* SnNi3Te4 (R-3m): r2SCAN+rVV10 magnetic moment per atom 0.00 μB per atom
* CoAgF3 (P-1): r2SCAN+U magnetic moment per atom 0.60 μB per atom
* Fe2Ca2Si2N (C2/m): r2SCAN meta-GGA magnetic moment per atom 0.00 μB per atom
* Cu2UO2(AsO4)2 (C2/m): r2SCAN meta-GGA magnetic moment per atom 0.00 μB per atom
* H2MnO2 (C2/m), -1% biaxial strain in the (001) plane: vdW-DF-C09 magnetic moment per atom 0.00 μB per atom
* K5Li2EuF10 (Pnma): r2SCAN meta-GGA magnetic moment per atom 0.33 μB per atom
* PbNp(PO4)2 (R-3): r2SCAN meta-GGA magnetic moment per atom 0.25 μB per atom
* Ta2HfO7 (Pna21): r2SCAN+rVV10 magnetic moment per atom 0.00 μB per atom
* Th2SnS5 (Pnma): r2SCAN meta-GGA magnetic moment per atom 0.00 μB per atom
* Al8Ta6O27F (P1): r2SCAN meta-GGA magnetic moment per atom 0.02 μB per atom
* InGeO (Cmme): r2SCAN meta-GGA magnetic moment per atom 0.00 μB per atom
* NiPSe4 (C2/m): r2SCAN+rVV10 magnetic moment per atom 0.00 μB per atom
* Ru4MnNb3 (Pmmm): r2SCAN meta-GGA magnetic moment per atom 0.02 μB per atom
* Al2Ir3Mn (P-3m1), at 15 GPa: vdW-DF-C09 magnetic moment per atom 0.67 μB per atom
* GaAu3Mn (P21/m), spins ferromagnetic: DFT (PBEsol) magnetic moment per atom 0.81 μB per atom
* ScBS3 (Pnma): r2SCAN meta-GGA magnetic moment per atom 0.00 μB per atom
* Cu49Ni2Ge6 (C2/m): r2SCAN meta-GGA magnetic moment per atom 0.00 μB per atom
* VInCsCl6 (P312): r2SCAN+U+rVV10 magnetic moment per atom 0.00 μB per atom
* Ir2CoY2 (Immm): r2SCAN meta-GGA magnetic moment per atom 0.00 μB per atom
* manganese triiodide (P63/mcm): SCAN magnetic moment per atom 1.00 μB per atom
* PdCuLa2O6 (P21/c): r2SCAN+U magnetic moment per atom 0.00 μB per atom
* Ru2Sb3Te (Pm): r2SCAN meta-GGA magnetic moment per atom 0.00 μB per atom
* VNiO4 (C2/c), (110)-oriented surface, 13.6 Å film: HSE06 hybrid DFT (remark: doubtful: the run may have ended in a false, metastable or unconverged electronic or spin state) magnetic moment per atom 0.22 μB per atom
* monoclinic Ni3Ta: revPBE magnetic moment per atom 0.00 μB per atom